Task: estimate the DFT (r2SCAN) result for Ba4Se3Te in I4/mmm.
Answer: unit cell volume 618.0 Å³ and number of atoms in the cell 16